Computed values

Within r2SCAN+rVV10, RbNpSe2 [R-3m] is found to have a m_e* in the ab plane of 0.42 m_e and a m_e*[001] of 0.73 m_e.
Within PBEsol, AlBP2 [P3m1] is found to have a computed direct gap E_g,dir of 1.213 eV.
Within dielectric-dependent PBE0, the a-Zr0.9P0.1O2.05/4H-SiC insulator-semiconductor interface (remark: a learned potential made the glass) is found to have a computed gate dielectric bandgap of 5.796 eV.
Within r2SCAN, HfRuRhIn [F-43m] is found to have a density of states N(E) averaged over approximately E_F ± 0.4 eV of 0.174 states/eV per atom.
AgInGaSn [Pmm2] was studied in r2SCAN, where its zz component of the Ag electric-field-gradient tensor in its principal axis system equals -1.99 ×10²¹ V/m², its quadrupole asymmetry parameter for silver equals 0.72, its zz component of the In electric-field-gradient tensor in its principal axis system equals -3.33 ×10²¹ V/m², its quadrupole asymmetry parameter for indium equals 0.55, its absolute value of the nuclear quadrupole coupling constant of indium equals 62.1 MHz and its highest-frequency In NQR line equals 10.1 MHz.
P63mc CdS(11-20) on F-43m Li2AgSb(110) was studied in r2SCAN+rVV10 with HSE06 band edges, where its valence band step from Li2AgSb to CdS equals -1.88 eV and its conduction band step from Li2AgSb to CdS equals -0.35 eV.
Rb2SnP2 [Ibam] was studied in r2SCAN + spin-orbit coupling, where its valence-band spin splitting Δ_v equals 0.00 meV, its valence-band spin-splitting constant equals 0.00 eV Å, its spin-splitting energy ΔE (CB) equals 0.00 meV and its spin-splitting parameter α of the conduction band equals 0.00 eV Å.
Within r2SCAN, TaPd [P4/nmm] is found to have an ε″ (interband, 3 eV) of 18 and an ε″ (interband, 5 eV) of 13.
Hole transport in Rb3SiF7 [P4/mbm] was studied in HSE06 + spin-orbit coupling (remark: The holes are so heavy that they may hop rather than move in bands, which the calculation assumes), where its thermoelectric power at 300 K and a carrier density of 1e+18 cm⁻³ equals 834 μV/K, its thermoelectric power at 300 K and a carrier density of 1e+19 cm⁻³ equals 636 μV/K, its thermoelectric power at 300 K and a carrier density of 1e+20 cm⁻³ equals 437 μV/K and its thermoelectric power at 300 K and a carrier density of 1e+21 cm⁻³ equals 240 μV/K.
C12H12N2S2 [P2_1/c] was studied in r2SCAN+rVV10 shifted to the HSE06 gap, where its n_∞ equals 1.91, its optical permittivity ε_opt equals 3.63, its index of refraction at 589 nm equals 1.98, its optical birefringence (λ → ∞) equals 0.397, its refractive-index anisotropy at 589 nm equals 0.479 and its V_d equals 15.
Cs3UCl6 [P2_1/c] was studied in r2SCAN+U, where its occupied Cl 3p band centre relative to the VBM equals -3.98 eV.
Within r2SCAN, CaAg2ZrF8 [Pmmm] is found to have an average electron effective mass of 0.68 m_e.
TlBiSeCl2 [Cmcm] was studied in r2SCAN+rVV10 shifted to the HSE06 gap, where its n_∞ equals 3.45, its optical permittivity ε_opt equals 11.9, its index of refraction at 589 nm equals 2.62, its optical birefringence (λ → ∞) equals 1.454, its refractive-index anisotropy at 589 nm equals 0.423 and its optical absorption edge at 1 μm⁻¹ (direct transitions only) equals 1.09 eV.
The (001) surface of LiLaNi [Pnma] (no spin) was studied in r2SCAN, where its surface energy per unit area equals 0.8 J/m2.
In(O2)F4 [C2/m] was studied in r2SCAN+rVV10, where its C11 equals 169 GPa, its C12 equals 56.6 GPa, its C13 equals 35.6 GPa, its C22 equals 164 GPa, its C23 equals 26.3 GPa and its C33 equals 143 GPa.
VRhAu [Cmcm] was studied in r2SCAN, where its computed band gap equals 0.0 eV.
Within HSE06, a neutral K self-interstitial in KLiHgF6 [P312] (27-atom supercell, elemental reference states) (remark: doubtful: it includes the strain energy of another functional's geometry) is found to have a defect formation energy of -6.5 eV.
Within r2SCAN, ScAgGe [Pnma] is found to have an ε″ (interband, 0.5 eV) of 14, an ε″ (interband, 0.75 eV) of 16, an ε″ (interband, 1 eV) of 23, an ε″ (interband, 1.25 eV) of 24, an ε″ (interband, 1.5 eV) of 29 and an ε″ (interband, 2 eV) of 27.
Within r2SCAN+U, Na2LiTiF6 [P2_1/c] is found to have a mean Bader atomic volume of sodium of 8.1 Å^3, a mean Bader atomic volume of lithium of 3.0 Å^3, a mean Bader atomic volume of titanium of 7.9 Å^3 and a mean Bader atomic volume of fluorine of 14.4 Å^3.
Within r2SCAN+U, Rb2UIBr5 [Cm] is found to have a density of states effective mass for electrons of 5.6 m_e, an effective conduction band density of states (300 K) of 3.4e+20 cm^-3, an energy separation to the next conduction band of the same spin of 0.01 eV, a separation between E_c↑ and E_c↓ of 1.04 eV, a hole eff. mass of 6.7 m_e and a valence-band density-of-states effective mass of 4.3 m_e.
RaGaSiH [P3m1] was studied in r2SCAN, where its mean atoms-in-molecules (AIM) charge on Ra equals 1.34 e, its mean atoms-in-molecules (AIM) charge on Ga equals 0.21 e, its mean atoms-in-molecules (AIM) charge on Si equals -0.95 e and its mean atoms-in-molecules (AIM) charge on H equals -0.59 e.
Within PET-OMAD-S (machine-learned potential), BaAu2SnS2Se2 [C2] is found to have a minimum optical phonon frequency ω_min at the Γ point (imaginary modes negative) of 36.62 cm-1.
La5Pd2O12 [C2/m] was studied in r2SCAN, where its m(Pd) equals 0.13 Bohr magnetons.
Within r2SCAN+rVV10 with HSE06 band edges, a substitutional F impurity at the Se site in Ba2AsSe3Br [Pnma] (8d site (0.21, 0.0, 0.42), growth conditions most favorable to the defect) is found to have a formation energy with the Fermi level at midgap of 1.71 eV.
Within r2SCAN+rVV10, amorphous Zr85La15 oxynitride with 20% N (remark: a learned potential made the glass) is found to have a density of 5.61 g/cm³.
Rb2NaAl3F12 [P2_1/m] was studied in r2SCAN (remark: without LO-TO splitting), where its highest-frequency Γ mode without LO–TO splitting equals 731 cm-1.
Electrons in orthorhombic ZnSb [Pbca] was studied in r2SCAN + spin-orbit coupling (remark: The undoped crystal's own electrons and holes change the coefficient by 10 μV/K or more up to 10¹⁹ per cm³ at 600 K and up to 10¹⁹ at 900 K, and the second set's often at heavier doping and lower temperature too. Those values hang on the gap, and on giving electrons and holes the same relaxation time. r2SCAN usually makes a gap too narrow. HSE06 gives these bands a gap of 0.57 eV), where its maximum power factor divided by relaxation time at 300 K equals 16 ×10¹⁰ W/(m K² s), its maximum power factor divided by relaxation time at 600 K equals 57 ×10¹⁰ W/(m K² s) and its maximum power factor divided by relaxation time at 900 K equals 100 ×10¹⁰ W/(m K² s).
TiNbMnFe [P4mm] was studied in r2SCAN, where its absolute value of the nuclear quadrupole coupling constant of niobium equals 6.40 MHz, its highest-frequency Nb NQR line equals 1.07 MHz, its zz component of the Mn electric-field-gradient tensor in its principal axis system equals 0.79 ×10²¹ V/m², its quadrupole asymmetry parameter for manganese equals 0.00, its absolute value of the nuclear quadrupole coupling constant of manganese equals 6.28 MHz and its highest-frequency Mn NQR line equals 1.88 MHz.
Hf5C4N [R-3m] was studied in PET-OMat-S (machine-learned potential), where its volume per atom equals 12 Å³ per atom.
Within r2SCAN, EuSeO3 [Pnma] is found to have a volume magnetization μ_0M of 1.10 T.
Ca5Zr3F22 [P21212] was studied in r2SCAN, where its optical permittivity ε_opt equals 2.47, its ionic permittivity equals 8.67, its refractive index n equals 1.57, its birefringence δ equals 0.032, its below-gap reflectance equals 0.049 and its electronic dipole polarizability equals 28.6 Å³ per formula unit.
Within r2SCAN+rVV10, Ta5WCo6 [Immm] (remark: doubtful: a missing or small moment may come from starting with too little spin, or none) is found to have an E_form of 0.0 eV atom⁻¹.